Task: estimate the TM result for tetragonal As₄Ga₅P (space group I-4m2).
Answer: conventional cell volume 439.2 Å³, number of formula units Z 2 and volume per atom 21.96 Å³

Q: What does DFT (r2SCAN) give for tetragonal MgO₆ReSr₂ (space group I4/m)?
A: The conventional cell volume (20 atoms) is 244.8 Å³.

Q: What does vdW-DF-C09 give for rhombohedral AlC₃SiTi₅ (space group R3m)?
A: The conventional cell volume (hexagonal axes, Z = 3) is 379.1 Å³.

Q: What does optPBE-vdW give for hexagonal AsPb (space group P6₃/mmc)?
A: The conventional cell volume (Z = 2) is 112.6 Å³ and the volume per atom is 28.16 Å³.

Task: estimate the r2SCAN+rVV10 result for CsCl-type cobalt aluminide.
Answer: conventional cell volume (2 atoms) 22.34 Å³ and volume per atom 11.17 Å³

Q: What does DFT-PBE give for monoclinic CsLi₅S₃ (space group C2/m)?
A: The conventional cell volume is 749.2 Å³ and the number of atoms in the cell is 36.

Q: What does DFT (r2SCAN) give for orthorhombic NNbTe (space group Pmmn)?
A: The conventional cell volume (6 atoms) is 132.7 Å³.

Q: What does rVV10 give for WMoTe4 (space group P-6m2)?
A: The conventional cell volume is 160.6 Å³ and the number of atoms in the cell is 6.